{"compound": "B1 H2 N1 O1", "space_group": "P2_1", "method": "HSE06+D3", "cell volume (Z = 2) [Å³]": 82.70, "volume per atom [Å³]": 8.270}
{"compound": "ordered BaSe0.25Te0.75", "space_group": "Cmmm", "method": "PBEsol", "unit cell volume [Å³]": 642.0, "number of atoms in the cell": 16}
{"compound": "BaCaZnSn", "space_group": "F-43m", "method": "optB88-vdW", "unit cell volume [Å³]": 514.8, "number of atoms in the cell": 16}
{"compound": "Ca3 Cl3 Sb1", "space_group": "Pm-3m", "method": "PBEsol", "unit cell volume [Å³]": 204.2, "number of atoms in the cell": 7}
{"compound": "Mg2 Se3 Sn1", "space_group": "Immm", "method": "r2SCAN", "cell volume [Å³]": 277.2, "number of atoms in the cell": 12}
{"compound": "Ag1 Ba1 Be2 Cl8", "space_group": "R-3", "method": "r2SCAN", "volume of the unit cell (hexagonal axes) [Å³]": 812.2, "number of formula units Z": 3}
{"compound": "Ga1 Pt1 Ti4", "space_group": "I422", "method": "r2SCAN", "volume of the conventional unit cell [Å³]": 199.9, "number of formula units Z": 2}
{"compound": "In2 Mg1 N4 Sn1", "space_group": "I-42m", "method": "r2SCAN", "cell volume [Å³]": 236.6, "number of atoms in the cell": 16}
{"compound": "Ge1 N4 Si1 Sn1", "space_group": "P2_1/m", "method": "MACE-MPA-0+D3(BJ) (machine-learned potential)", "unit cell volume [Å³]": 183.5, "number of formula units Z": 2, "volume per atom [Å³]": 13.11}
{"compound": "Cd1 Se2 Sn1", "space_group": "P4/mmm", "method": "r2SCAN", "volume of the unit cell (4 atoms) [Å³]": 99.92}
{"compound": "Br3 I1 U1", "space_group": "C2/m", "method": "r2SCAN+rVV10", "cell volume (Z = 4) [Å³]": 734.4, "volume per atom [Å³]": 36.72}
{"compound": "manganese carbodiimide (MnCN2)", "space_group": "R-3m", "method": "r2SCAN", "cell volume (hexagonal axes) [Å³]": 136.7, "number of formula units Z": 3}